First-principles data

tetragonal AsCl₅ (arsenic(V) chloride) in P4/nmm, (102) slab by r2SCAN+rVV10 (remark: perhaps lowered by a distortion) => surface energy 0.14 J/m²
monoclinic Al₇Ti₃ in C2/m, (100) slab by r²SCAN => surface energy 1.54 J/m²